Simulation summary

Formula; Space group; Method; Result
CuSbPI; P3m1; MACE-MPA-0+D3(BJ) (machine-learned potential); "conventional cell volume (4 atoms) 92.93 Å³; volume per atom 23.23 Å³"
Pt3Sb; I4/mmm; r2SCAN; "conventional cell volume 269.0 Å³; number of atoms in the cell 16"
Pd3Au13; Amm2; r2SCAN; conventional cell volume (Z = 2) 544.3 Å³
La4Ce3O10Te2; I4/mmm; PBE; "conventional cell volume 688.6 Å³; number of atoms in the cell 38"
Ca3Ga4O9; P-1; HSE06; "conventional cell volume 443.8 Å³; number of formula units Z 2"
Mg2Y2LuIn; P-3m1; PBEsol; conventional cell volume (Z = 1) 152.3 Å³
Ti6Ru4CuRh; I4/mmm; SevenNet-0 (machine-learned potential); conventional cell volume (Z = 2) 353.7 Å³
tetragonal Zn3P2; -; PBE; "conventional cell volume 753.6 Å³; number of formula units Z 8"
Pd3S8; R-3; r2SCAN; "conventional cell volume (hexagonal axes) 605.2 Å³; number of formula units Z 3"
LaPtSn; P-6m2; PBEsol; "conventional cell volume (3 atoms) 72.11 Å³; volume per atom 24.04 Å³"
U2OsAl3; P63/mmc; PBEsol; "conventional cell volume 210.7 Å³; number of atoms in the cell 12"
CaPdP; Pmc21; PET-OMat-S (machine-learned potential); conventional cell volume (12 atoms) 242.4 Å³
CsNaPbF6; P312; r2SCAN+rVV10; "conventional cell volume 186.8 Å³; number of formula units Z 1"
PbHgS2; P4/mmm; BEEF-vdW; "conventional cell volume 212.0 Å³; number of formula units Z 2; volume per atom 26.49 Å³"
TaNbN2; C2; PET-MAD-S 1.6 (machine-learned potential); "conventional cell volume 275.3 Å³; number of formula units Z 6"
YNiSb; F-43m; PBEsol; "conventional cell volume 246.6 Å³; number of formula units Z 4"
Ba2ZnO3; Immm; HSE06; "conventional cell volume 203.8 Å³; number of formula units Z 2"
CaYS2; R-3m; r2SCAN; "conventional cell volume (hexagonal axes, 12 atoms) 262.3 Å³; volume per atom 21.86 Å³"
ordered Al0.5Ga0.5As; P3m1; PET-OMAD-S+D3(BJ) (machine-learned potential); conventional cell volume (4 atoms) 88.54 Å³
KMg2BiSe; P21/c; r2SCAN+rVV10; conventional cell volume (Z = 8) 1187 Å³
CsCuH2F8; C2/m; r2SCAN; "conventional cell volume 367.7 Å³; number of atoms in the cell 24"
In5P3As2; R3m; r2SCAN+D4; "conventional cell volume (hexagonal axes, 30 atoms) 796.7 Å³; volume per atom 26.56 Å³"
CrN2; P-6m2; r2SCAN; "conventional cell volume 23.34 Å³; number of atoms in the cell 3"
tetragonal CaTiO3 perovskite; -; r2SCAN; conventional cell volume (Z = 4) 224.9 Å³
Y3InS6; Cmc21; SevenNet-0 (machine-learned potential); conventional cell volume (Z = 4) 960.5 Å³
SnSSe; P-3m1; PBE+D3(BJ); "conventional cell volume 144.2 Å³; number of formula units Z 2"
alpha-WP2; -; PBE; conventional cell volume (Z = 4) 178.2 Å³
MgGeO3; P21/m; rVV10; conventional cell volume (10 atoms) 124.3 Å³
Sc6TiTe2; P-62m; PBEsol; conventional cell volume (Z = 1) 201.5 Å³
Pt5Au4; I4/mmm; PBEsol; conventional cell volume (Z = 2) 285.4 Å³
Zr5BSb3; P63/mcm; r2SCAN; "conventional cell volume 361.6 Å³; number of formula units Z 2; volume per atom 20.09 Å³"
ordered Sr0.8Ba0.2O; I4/m; MACE-MPA-0 (machine-learned potential); "conventional cell volume 368.2 Å³; number of atoms in the cell 20"